Calculated properties

Q: What does HSE06+SOC give for electrons in 2H-MoSeS (space group P63mc)?
A: The thermopower at 600 K for a doping level of 1e+18 cm⁻³ is -708 μV/K, the thermopower at 600 K for a doping level of 1e+19 cm⁻³ is -511 μV/K, the thermopower at 600 K for a doping level of 1e+20 cm⁻³ is -316 μV/K and the thermopower at 600 K for a doping level of 1e+21 cm⁻³ is -141 μV/K.